Computed values

Crystal; Space group; Theory; p-type Fermi-level pinning energy relative to the valence band maximum [eV]; n-type doping limit below the CBM [eV]
Cu2Al2TeSe3; C2, No. 5; r²SCAN with HSE06 band edges; 0.03; 1.05